First-principles data

Ba2NiTiO6 in P-3m1 / r2SCAN+U / total magnetic moment 0.00 μB/formula unit
SrAu$_{2}$TiO$_{4}$ in C2/c / HSE06 / net moment 0.00 μB/formula unit
MgCrO$_{2}$ in R$\bar{3}$m / r²SCAN (remark: not the ground state) / magnetic moment per formula unit 3.86 μB
Cu$_{2}$CdO$_{4}$ in I4$_{1}$/a / r2SCANh / total magnetic moment 0.00 μB/formula unit
NaCl·H$_{2}$O in Pmma / r2SCAN+rVV10 / magnetic moment 0.00 μB per formula unit
Y$_{2}$MnCo$_{3}$ in R$\bar{3}$m / MS2 / magnetic moment 5.46 μB/formula unit
AgSb$_{2}$Se$_{3}$Br in P2$_{1}$/m / r2SCAN+rVV10 / magnetic moment 0.00 μB/formula unit
boron oxide (B$_{2}$O$_{3}$) in Fdd2 / HSE06 / magnetic moment 0.00 μB per formula unit
Ta$_{2}$VRe$_{2}$ in I4mm / r²SCAN / magnetic moment per formula unit 0.00 μB
CaMnF$_{4}$ in I4$_{1}$/a / r²SCAN / total spin moment 0.00 μB per formula unit
CoRuAgCu in Pmm2 / LDA (remark: another spin order may be lower) / total magnetic moment 1.90 μB per formula unit
Fe$_{3}$AlH in Pm$\bar{3}$m / LDA / magnetic moment per formula unit 5.93 μB
Ba4MgSi2N6 in Fddd / r²SCAN / total magnetic moment 0.00 μB/formula unit
Zr$_{2}$FeNi$_{9}$ in P4/mmm / PBEsol (remark: another spin order may be lower) / total spin moment 4.76 μB/formula unit
Cu2ZnSiSe4 in I-42m / r2SCAN+rVV10 / magnetic moment 0.00 μB/formula unit
GdSi in Pnma / r²SCAN / net magnetic moment 7.6 μB/formula unit
Ti$_{2}$ZnGa$_{3}$ in Cmmm / r²SCAN / total spin moment 0.00 μB/formula unit
CdCl2-type cobalt chloride / revPBE (remark: it relaxed far from the starting structure) / total spin moment per formula unit 3.0 μB
CrFeCoZn in F$\bar{4}$3m / PBEsol (remark: another spin order may be lower) / magnetic moment per formula unit 6.81 μB
Tl$_{2}$ZnTe$_{2}$ in C2/c / r2SCAN+rVV10 / total spin moment per formula unit 0.00 μB
Ca6La14BeSn7O42 in P1 / HSE06 / magnetic moment 0.00 μB/formula unit
Ba$_{2}$Mo$_{3}$O$_{8}$ in C2/m / PBEsol (remark: another spin order may be lower) / net moment 5.87 μB/formula unit
Zr$_{7}$Co$_{3}$ in P6$_{3}$mc / r²SCAN / magnetic moment per formula unit 0.00 μB
K$_{2}$GeTeO$_{6}$ in R3 / r2SCANh / total magnetic moment per formula unit 0.00 μB